Computed values

## barium nickel arsenide (Ba2NiAs2) (space group Cmcm, No. 63)
r2SCAN results
cell volume: 543.8 Å³
number of atoms in the cell: 20

## ordered Ta0.5Nb0.5Co2Mo (space group P-4m2, No. 115)
PET-OMat-S (machine-learned potential) results
cell volume V: 109.4 Å³
number of atoms in the cell: 8
volume per atom: 13.68 Å³